Calculated properties

r²SCAN gives monoclinic ZrAgAu intermetallic in #11 a Vzz(Zr) of 2.81 ×10²¹ V/m², an asymmetry parameter η of the Zr EFG tensor of 0.47, a magnitude of the Zr quadrupole coupling constant of 12.0 MHz and a highest zero-field quadrupole resonance frequency of the Zr nuclei of 3.46 MHz.
r²SCAN gives Zr5CoRu4 in P4/mmm a shear modulus G of 82.6 GPa, a modulus of elasticity of 215 GPa, a Poisson ratio of 0.30, a density of 8.88 g/cc, a bulk modulus (K) of 178 GPa and an AU of 0.29.